First-principles data

Co13Ir2 (space group P-1) by r2SCAN → cohesive energy 5.03 eV/atom, states at Fermi level 0.71 per eV per atom, unenhanced Sommerfeld coefficient 24.9 mJ/(mol K²), density 11.1 g/cm³, formation energy with spin-orbit coupling 0.019 eV/atom